compound  space group  theory  result
Co3CuAl4  #156  rVV10  volume 13.2 Å³ per atom
Ca3Ag4Zn4  #12  r2SCAN  colour CIELAB (L*) 90; colour CIELAB (a*) 0.00; colour CIELAB (b*) 2; colour CIELAB (C*) 2